With r2SCAN, we obtain for Ca2RhIr3 in R-3m a magnetic moment of 0.0 μB per atom.
With BEEF-vdW, we obtain for SmNi2Sb2 in I4/mmm (remark: not the ground state) a magnetic moment of 1.2 μB per atom.
With r2SCAN, we obtain for Dy2CuO4 in I4/mmm a magnetic moment of 1.4 μB per atom.
With r²SCAN+U, we obtain for LiPbMnO4 in Imma a magnetic moment of 0.0 μB per atom.